Crystal & Space group & System & Method & Remark & Result \\
\hline
CdSbP & C2 & interstitial H & r²SCAN+rVV10 with HSE06 band edges & - & transition level above valence band (+1/0) 0.70 eV; transition level below conduction band (+1/0) 0.01 eV \\
tetragonal Fe4MgGe6 & I-42m & - & r2SCAN & - & resistivity times mean free path along worst axis 393 ×10⁻¹⁶ Ω m² \\
hexagonal Ni2HfYP2 & P6_3/mmc & - & r2SCAN & - & permittivity at 633 nm (ε1) 0.49; permittivity at 633 nm (ε2) 12 \\
AuNCO & R-3 & - & OFR2 & doubtful & mean electron mass 1.40 electron masses \\
Tl(0001)/Li2O(111) (antifluorite structure) stack & - & - & r²SCAN+rVV10 & this method failed a lab check: a work of adhesion's change between two substrates & work of separation 0.36 J/m²; work of adhesion (at most twice the metal's surface energy) 0.36 J/m²; contact angle 104 degrees \\
triclinic TeSe3O & P1 & 300 K & r²SCAN+rVV10 & - & lattice thermal conductivity within one 100 nm grain (a) 0.55 W/(m K); lattice thermal conductivity within one 100 nm grain (b) 0.58 W/(m K); lattice thermal conductivity within one 100 nm grain (c) 0.45 W/(m K) \\
rhombohedral GaCdAsS & R3m & Si replacing Ga, growth conditions giving the lowest defect formation energy & r²SCAN with HSE06 band edges & - & formation energy with Fermi level in mid gap 0.02 eV \\
orthorhombic Sc2S2IBr & Pmm2 & - & r²SCAN+rVV10 & - & energy of formation -2.0 eV per atom \\
monoclinic Be2ZnTe3 & Cc & 300 K & r2SCAN & - & cubic forces at classical thermal displacements percent of harmonic 18; four phonon percent of heat carrying phonons scattering 7; tunnelling percent of conductivity 1 \\
monoclinic Rh4Ta4As3P & Pm & - & r²SCAN+rVV10 & doubtful: it includes the strain energy of another functional's geometry & energy of formation -0.6 eV per atom \\
a-Fe75Zr5B20 (at.%) & - & - & r2SCAN & a learned potential made the glass & density 7.29 g/cm³ \\
HfTi2SiO8 & Cmm2 & - & PBEsol & - & volume 10 Å³ per atom \\
tetragonal Ca4Al6O16S & I-4 & - & r2SCAN & - & largest shear thickness coupling k2 4.1 %; largest clamped film e31f 0.39 C/m²; largest harvesting figure 2.1 GPa \\
monoclinic TlPdPt & C2/m & - & r2SCAN & - & mean distance from the Tl site to its 12 nearest neighbours 2.936 Å \\
hexagonal CoFeMn3Ge3 & P6_322 & - & PBEsol+DMFT & - & largest lasting moment of a d shell in the paramagnet 2.705 μB; largest instantaneous moment of a d shell 3.088 μB \\
tetragonal AlLaGe & I4_1md & (112) face, outermost layer Al, subsurface La & r2SCAN & - & work function 3.8 eV \\
cubic Ni4CoZr & F-43m & double counting: fixed, bands: r2scan, kelvin: 600 & r²SCAN+DMFT at 600 K with a fixed double counting & - & magnetic ions' share of the states at the poorer edge of the gap by DMFT, taken as 0 if there is no gap or a wide band sets it 0.00 %; mean lasting moment of the Co atoms by DMFT 1.58 μB \\
HgTeSe2 & - & As replacing Se in a sheet, 1/24 substitution & PBEsol & - & net spin moment of the cell 1 μB; largest spin moment on one atom 0.099 μB \\
orthorhombic Pt3Sc2Sr & Pnma & - & r2SCAN & - & volume 21 Å³ per atom \\
cubic RbH(110) on top of orthorhombic InS(101) & - & - & r²SCAN+rVV10 & - & work of separation 0.826 J/m²; shortest distance across 1.85 Å; interface dipole -2.95 eV \\
tetragonal ZrErSb & I4/mmm & - & r2SCAN & - & net spin moment without 4f moments (with spin-orbit coupling) 0.09 μB per formula unit \\
tetragonal TlK3Br4 & I4/mmm & - & r²SCAN+rVV10 shifted to the HSE06 gap & - & refractive index at long wavelengths 1.78; electronic permittivity 3.18; refractive index at 589 nm 1.84; birefringence at long wavelengths 0.032; birefringence at 589 nm 0.046; Abbe number 20 \\
rhombohedral Hf2B & R-3m & - & r2SCAN & - & energy of formation -0.5 eV per atom \\
rhombohedral Sc4Ba3O9 & R-3m & - & HSE06 & - & calculated smallest direct gap 5.266 eV \\
cubic ErAs(100) on top of tetragonal CuAl2(110) & - & - & r²SCAN+rVV10 & - & work of separation 1.50 J/m²; shortest distance across 2.42 Å; contact potential -0.350 eV \\
orthorhombic Y2CaPo4 & Cmcm & - & r²SCAN+rVV10 & - & density 7.04 g/cm³; energy above competing phases 52 meV/atom; cohesive energy 4.34 eV/atom \\
monoclinic URbO3Cl & P2_1/m & - & r2SCAN & - & elastic constant (C44) 14.5 GPa; elastic constant (C55) 7.7 GPa; elastic constant (C66) 21.6 GPa; elastic constant (C15) -1.4 GPa; elastic constant (C25) 3.9 GPa; elastic constant (C35) 1.5 GPa \\
tetragonal GaKGeO4 & I-4 & - & PBEsol & - & volume 16 Å³ per atom \\
triclinic C11H11NO5 & P-1 & - & r²SCAN+rVV10 & - & volume 9 Å³ per atom \\
GaAs(100) with a Zr2Cu overlayer & - & - & r2SCAN & - & interface energy -0.77 J/m² \\
orthorhombic MgDyCsTe3 & Cmcm & - & r²SCAN+rVV10 shifted to the HSE06 gap & - & refractive index at 589 nm (along a) 2.76; refractive index at 589 nm (along b) 2.51; refractive index at 589 nm (along c) 2.68 \\
Sc2SeS2 & Immm & F on Se's site & HSE06 & - & transition level above valence band (+1/0) 2.11 eV; transition level below conduction band (+1/0) 0.02 eV \\